Simulation summary

HISS gives RbIBr in Cm, No. 8 (at the lattice parameters of CsIBr) (remark: doubtful) an electron effective mass m* of 0.48 m₀.
r²SCAN predicts that Cs2TeF7 in C2/c, No. 15 has an electron effective mass m* of 12.00 m₀.
r2SCAN+rVV10 predicts that ZrKCl14 in P1, No. 1 has an electron effective mass m* of 35.00 m₀.
r2SCAN+rVV10 gives CaTlAsCl6 in P312, No. 149 an electron effective mass m* of 1.30 m₀.
r2SCAN+U+rVV10 gives Co2CaCl6 in C2/m, No. 12 an electron effective mass m* of 16.00 m₀.
HLE16 gives In2AsPSe6Te2 in P1, No. 1 (remark: doubtful) an electron effective mass m* of 0.74 m₀.
r2SCAN+rVV10 predicts that NbOIBr2 in C2 has an electron effective mass m* of 5.20 m₀.
LDA gives ZrTeClI in R3m an electron effective mass m* of 0.60 m₀.
r²SCAN predicts that Ag2GaAlO4 in I-4 has an electron effective mass m* of 0.30 m₀.
HSE predicts that Ca4GeS5 in I4, No. 79 (remark: doubtful) has an electron effective mass m* of 0.41 m₀.
r²SCAN gives TiAlY3S7 in P63, No. 173 an electron effective mass m* of 1.00 m₀.
Measurements on PbTe (Fm-3m) find an electron mass of 0.21 m_e (halite, density-of-states). HSE06 with spin-orbit coupling where it matters, over all directions gives rock-salt PbTe in Fm-3m (carriers: electrons) an electron effective mass m* of 0.05 m₀.
r2SCAN+U gives CaCo2P4O14 in P1, No. 1 an electron effective mass m* of 31.00 m₀.
GGA-PBEsol predicts that Zn4Pb3Se7 in Cm, No. 8 has an electron effective mass m* of 0.68 m₀.
GGA-PBEsol predicts that NiFr2F6 in Fm-3m, No. 225 ((001) in-plane biaxial strain of -0.75%) (remark: doubtful) has an electron effective mass m* of 5.03 m₀.
TASK gives OsO2F4 in P61 (+1.5% biaxial strain in the (0001) plane) (remark: doubtful) an electron effective mass m* of 4.87 m₀.